{"compound": "amorphous Hf77Ti12Si11 oxide", "method": "r2SCAN+rVV10", "remark": "a learned potential made the glass", "specific heat capacity in the harmonic approximation at 100 K [J/(g K)]": 0.126, "specific heat capacity in the harmonic approximation at 150 K [J/(g K)]": 0.190, "specific heat capacity in the harmonic approximation at 200 K [J/(g K)]": 0.240, "specific heat capacity in the harmonic approximation at 250 K [J/(g K)]": 0.279, "specific heat capacity in the harmonic approximation at room temperature [J/(g K)]": 0.308, "specific heat capacity in the harmonic approximation at 400 K [J/(g K)]": 0.346}
{"compound": "glassy Co0.5Fe0.21Zr0.17Nb0.12", "method": "r2SCAN meta-GGA", "remark": "a learned potential made the glass", "specific heat capacity in the harmonic approximation at 100 K [J/(g K)]": 0.224, "specific heat capacity in the harmonic approximation at 150 K [J/(g K)]": 0.288, "specific heat capacity in the harmonic approximation at 200 K [J/(g K)]": 0.319, "specific heat capacity in the harmonic approximation at 250 K [J/(g K)]": 0.335, "specific heat capacity in the harmonic approximation at room temperature [J/(g K)]": 0.344, "specific heat capacity in the harmonic approximation at 400 K [J/(g K)]": 0.354}
{"compound": "silicon aluminum oxynitride glass (Si0.72Al0.28O0.726N0.756)", "method": "r2SCAN+rVV10", "remark": "a learned potential made the glass", "specific heat capacity in the harmonic approximation at 500 K [J/(g K)]": 0.973, "specific heat capacity in the harmonic approximation at 600 K [J/(g K)]": 1.04}
{"compound": "Zn0.35Si0.3W0.2Sn0.15O1.85 glass", "method": "r2SCAN+rVV10", "remark": "a learned potential made the glass", "specific heat capacity in the harmonic approximation at 100 K [J/(g K)]": 0.196, "specific heat capacity in the harmonic approximation at 150 K [J/(g K)]": 0.279, "specific heat capacity in the harmonic approximation at 200 K [J/(g K)]": 0.343, "specific heat capacity in the harmonic approximation at 250 K [J/(g K)]": 0.394, "specific heat capacity in the harmonic approximation at room temperature [J/(g K)]": 0.433, "specific heat capacity in the harmonic approximation at 400 K [J/(g K)]": 0.489}
{"compound": "silicon oxynitride glass (SiO0.068N1.288)", "method": "r2SCAN+rVV10", "remark": "a learned potential made the glass", "specific heat capacity in the harmonic approximation at 100 K [J/(g K)]": 0.152, "specific heat capacity in the harmonic approximation at 150 K [J/(g K)]": 0.302, "specific heat capacity in the harmonic approximation at 200 K [J/(g K)]": 0.444, "specific heat capacity in the harmonic approximation at 250 K [J/(g K)]": 0.572, "specific heat capacity in the harmonic approximation at room temperature [J/(g K)]": 0.681, "specific heat capacity in the harmonic approximation at 400 K [J/(g K)]": 0.845}
{"compound": "SnZnOx glass (Sn:Zn = 54:46)", "method": "r2SCAN+rVV10", "remark": "a learned potential made the glass", "specific heat capacity in the harmonic approximation at 100 K [J/(g K)]": 0.183, "specific heat capacity in the harmonic approximation at 150 K [J/(g K)]": 0.267, "specific heat capacity in the harmonic approximation at 200 K [J/(g K)]": 0.331, "specific heat capacity in the harmonic approximation at 250 K [J/(g K)]": 0.379, "specific heat capacity in the harmonic approximation at room temperature [J/(g K)]": 0.413, "specific heat capacity in the harmonic approximation at 400 K [J/(g K)]": 0.457}
{"compound": "hafnium aluminum zirconium oxynitride glass (Hf0.8Al0.11Zr0.09O1.439N0.337)", "method": "r2SCAN+rVV10", "remark": "a learned potential made the glass", "specific heat capacity in the harmonic approximation at 500 K [J/(g K)]": 0.338, "specific heat capacity in the harmonic approximation at 600 K [J/(g K)]": 0.350}
{"compound": "amorphous Al77Ti14Hf9 oxide", "method": "r2SCAN+rVV10", "remark": "a learned potential made the glass", "specific heat capacity in the harmonic approximation at 500 K [J/(g K)]": 0.794, "specific heat capacity in the harmonic approximation at 600 K [J/(g K)]": 0.834}
{"compound": "Al0.46Ta0.38Hf0.16O1.96 glass", "method": "r2SCAN+rVV10", "remark": "a learned potential made the glass", "specific heat capacity in the harmonic approximation at 500 K [J/(g K)]": 0.450, "specific heat capacity in the harmonic approximation at 600 K [J/(g K)]": 0.470}